DFT results

Formula & Space group & System & Theory & Remark & Result \\
\hline
La3YO6 & R-3 & La vacancy, in the growth that favours it most & r2SCAN with HSE06 band edges & - & formation energy with Fermi level in mid gap 1.65 eV \\
tetragonal Sr₂Ag₃GaSn₄ & No. 115 & - & r²SCAN & - & density 6.84 g/cm³ \\
orthorhombic AgTlMnTe₂ & No. 22 & at 1.5 GPa & HSE06 & - & lattice constant a 6.171 Å; lattice constant b 6.169 Å; lattice constant c 14.88 Å; density 7.300 g/cm³; mean distance to the nearest neighbour 2.977 Å; shortest distance from Te to its first shell of neighbours 2.810 Å \\
hexagonal Ce₃AgGeS₇ & No. 173 & at 300 K & r²SCAN & - & median speed (heat carriers along the best direction) 1.7 km/s; median lifetime (heat carriers along the best direction) 9.2 ps \\
Ba2LaAu & P4mm & Ga substituting for Au, 1 in 8 & r²SCAN & - & density of states within about 0.4 eV of the Fermi level 1.188 states/eV per atom \\
Zr3TaC4 & Pm-3m & - & r²SCAN & - & states at the Fermi level 0.20 per eV per atom \\
Li2CuSn2 & I41/amd & (105) surface & r2SCAN+rVV10 & - & surface energy 0.98 J/m² \\
orthorhombic Ni₅RhIn₃Sn₃ & No. 25 & - & r²SCAN & - & nearest neighbours (Ni–Ni) 2.57 Å; nearest neighbours (Ni–Sn) 2.57 Å; nearest neighbours (Rh–Sn) 2.61 Å; nearest neighbours (Ni–In) 2.65 Å \\
ScPdAs & P-62m & - & r²SCAN & - & colour CIELAB (L*) 75; colour CIELAB (a*) -5; colour CIELAB (b*) 6; colour CIELAB (C*) 7 \\
monoclinic BaSi₇N₁₀ & No. 7 & antisite Si on the N sublattice, site 2a at 0.22 0.16 0.34 & r2SCAN with HSE06 band edges & further charges may be stable & emission width at 300 K (hole capture at charge -1) 0.55 eV \\
tetragonal Y₄ScAl₅ & No. 123 & - & r²SCAN & - & nearest neighbours (Sc–Al) 2.93 Å; nearest neighbours (Y–Al) 3.11 Å \\
tetragonal CaRhNiSi₂ & No. 119 & - & HSE06 & - & lowest optical phonon at the zone centre (negative if imaginary) 173.2 cm⁻¹ \\
hexagonal La₅Sb₃ & No. 193 & - & r²SCAN & the magnetic order is undecided & largest atomic moment 0.30 μB; magnetisation 0.08 T; size of the spin polarisation at Fermi level 16 %; lead of parallel spins over the best other order 2 meV per magnetic atom \\
monoclinic ZnMn₃(P₂O₇)₂ & No. 14 & - & r2SCAN+U & - & volume 11.3 Å³ per atom \\
LaMgPdGe2 & I-4m2 & - & r²SCAN & - & superconducting temperature at other mu star (0.10) 0.00 K; superconducting temperature at other mu star (0.16) 0.00 K \\
monoclinic Ag₄Zn & No. 12 & - & r²SCAN & - & nearest neighbours (Ag–Zn) 2.74 Å \\
X1-Nd₂SiO₅ & - & - & r²SCAN & - & highest polar longitudinal frequency 1036 cm-1 \\
tetragonal RbMnAs & No. 129 & - & r2SCAN+SOC & - & magnetic anisotropy constant 0.48 MJ/m³; magnetic anisotropy energy 0.23 meV per magnetic atom \\
triclinic AuRu(PO₄)₂ & No. 2 & - & r2SCAN shifted to the HSE06 gap & - & refractive index at 589 nm (at 43° from b) 2.45; refractive index at 589 nm (at 24° from a) 3.22; refractive index at 589 nm (at 14° from c) 4.98 \\
MgO & - & defect pair of Na incorporated on the Mg sublattice and Sc incorporated on the Mg sublattice & HSE06 & - & net spin moment (charge 0) 0 μB \\
orthorhombic RbUZrTe₅ & No. 51 & - & r2SCAN+rVV10 & - & states at Fermi level with spin-orbit coupling 0.37 per eV per atom \\
trigonal CaLaOsO₆ & No. 149 & - & r²SCAN & - & nearest neighbours (Os–O) 1.88 Å; nearest neighbours (Ca–O) 2.29 Å; nearest neighbours (La–O) 2.44 Å \\
hexagonal BN(0001) on top of WS₂(0001) & - & - & r2SCAN+rVV10 & - & work of separation 0.374 J/m²; shortest distance across 3.18 Å; interface dipole -0.171 eV \\
monoclinic Sc₈CoAg₂ & No. 12 & - & r²SCAN & - & magnetic moment 0.08 μB per atom \\
amorphous Ag₀.₁₅Sb₀.₂₁Te₀.₅₆Se₀.₀₈ & - & - & r2SCAN+rVV10 & a learned potential made the glass; this method failed its lab check; its conductivities tend to be low & Allen-Feldman thermal conductivity (100 K) 0.163 W/(m K); Allen-Feldman thermal conductivity (150 K) 0.170 W/(m K); Allen-Feldman thermal conductivity (200 K) 0.172 W/(m K); Allen-Feldman thermal conductivity (250 K) 0.173 W/(m K); Allen-Feldman thermal conductivity (400 K) 0.175 W/(m K); Allen-Feldman thermal conductivity (500 K) 0.175 W/(m K) \\
C18H12CuKN2O2 & P-1 & - & r2SCAN+rVV10 & - & electron effective mass 6.80 electron masses \\
Ti4AuZnC2 & P-6m2 & (11-20) surface, 6.1 Å film & r²SCAN & - & work function 3.29 eV \\
orthorhombic C₂H₆AlBr₃Te & No. 57 & - & r2SCAN+rVV10 & - & mean Bader basin volume (Al) 5.9 Å³; mean Bader basin volume (C) 12.2 Å³; mean Bader basin volume (H) 6.3 Å³; mean Bader basin volume (Te) 34.9 Å³; mean Bader basin volume (Br) 40.6 Å³ \\
HfSnGe2O8 & C2/m & N substituting for O (next to 1 Ge, 1 Hf and 1 Sn), 1 in 24 & r²SCAN & - & calculated widest gap near the Fermi level 1.671 eV; calculated gap between filled and empty levels 1.671 eV \\
IrO₂(100) contact to rhombohedral LaAlO₃(10-14) & - & - & r2SCAN+rVV10 with HSE06 band edges & this method failed a lab check: a barrier's change between two metals on one substrate & electron barrier 2.46 eV; hole barrier 2.78 eV \\
tetragonal Y₅Sc₄Rh₄ & No. 87 & - & r²SCAN & - & interband ε2 (0.5 eV) 69; interband ε2 (0.75 eV) 44; interband ε2 (1 eV) 32; interband ε2 (1.25 eV) 29; interband ε2 (1.5 eV) 22; interband ε2 (2 eV) 15 \\
Na3I2Cl & Immm & - & r2SCAN+rVV10 shifted to the HSE06 gap & - & refractive index at long wavelengths 1.78; electronic permittivity 3.18; refractive index at 589 nm 1.82; birefringence at long wavelengths 0.003; birefringence at 589 nm 0.004; Abbe number 29 \\